Formula & Symmetry & Theory & Result \\
\hline
Pb$_{7}$SnTe$_{8}$ & Fm-3m & r²SCAN & cell volume 2213 Å³; number of atoms in the cell 64; volume per atom 34.58 Å³ \\
GeSi$_{5}$ & P3m1 & GFN1-xTB (tight binding) & volume of the conventional unit cell 134.0 Å³; number of atoms in the cell 6 \\
BeCd$_{2}$Te$_{3}$ & P3m1 & LAK & unit cell volume 195.9 Å³; number of atoms in the cell 6 \\
Ag$_{3}$Zn$_{3}$In & P6$_{3}$/m & r²SCAN & cell volume V 232.9 Å³; number of atoms in the cell 14; volume per atom 16.64 Å³ \\
BaMnF4 & Cmc21 & r2SCAN+D3 & volume of the unit cell 376.1 Å³; number of atoms in the cell 24 \\
Ca$_{4}$(CN$_{2}$)N$_{2}$ & Pnma & r²SCAN & volume of the conventional unit cell 561.6 Å³; number of atoms in the cell 36; volume per atom 15.60 Å³ \\
TaCl$_{5}$ & C2/m & PBE+D3 & volume of the conventional unit cell (Z = 12) 1946 Å³ \\
SrCdSiS$_{4}$ & I-4 & r²SCAN & unit cell volume (Z = 2) 336.0 Å³; volume per atom 24.00 Å³ \\
ScAgCu$_{2}$F$_{8}$ & I-4 & PBEsol & conventional cell volume 290.2 Å³; number of atoms in the cell 24 \\
AlZnAg$_2$Te$_4$ & #39 & PET-OMat-S (machine-learned potential) & volume of the unit cell (32 atoms) 994.5 Å³ \\
Ba5S4Te & I4/m & r²SCAN & cell volume V 705.8 Å³; number of formula units Z 2; volume per atom 35.29 Å³ \\
C$_{2}$N$_{2}$Te & Cmce & LDA & unit cell volume (40 atoms) 807.8 Å³; volume per atom 20.19 Å³ \\